{"compound": "O3PtZn", "space_group": "R3c", "system": "temperature: 300", "method": "HSE06", "lattice thermal conductivity along the most conductive direction at 300 K from the Boltzmann transport equation with HSE06 [W/mK]": 18.56, "mean phonon thermal conductivity κ_ph at 300 K for isotopically pure material (Boltzmann transport, HSE06) [W/mK]": 18.16, "fractional four-phonon scattering rate Γ_4/Γ_tot of heat-carrying phonons at 300 K from the HSE06 Boltzmann transport equation (BTE) [%]": 7.4, "HSE06 BTE mean free path Λ_50 at 50% thermal conductivity accumulation at 300 K [nm]": 124.8, "κ_lat (a axis, 300 K, HSE06 BTE) [W/mK]": 17.62, "κ_L along b at 300 K (BTE, HSE06) [W/mK]": 17.62}
{"compound": "HfB2O5", "space_group": "P21/c", "system": "temperature: 300", "method": "HSE06", "lattice thermal conductivity along the most conductive direction at 300 K from the Boltzmann transport equation with HSE06 [W/mK]": 15.46, "mean phonon thermal conductivity κ_ph at 300 K for isotopically pure material (Boltzmann transport, HSE06) [W/mK]": 13.01, "fractional four-phonon scattering rate Γ_4/Γ_tot of heat-carrying phonons at 300 K from the HSE06 Boltzmann transport equation (BTE) [%]": 2.8, "HSE06 BTE mean free path Λ_50 at 50% thermal conductivity accumulation at 300 K [nm]": 124.3, "κ_lat (a axis, 300 K, HSE06 BTE) [W/mK]": 13.63, "κ_L along b at 300 K (BTE, HSE06) [W/mK]": 11.72}